DFT results

1. Na4Ce3PmS8 (space group R-3m, no. 166): r2SCAN local magnetic moment on Ce excluding the Pm 4f moments 0.99 μ_B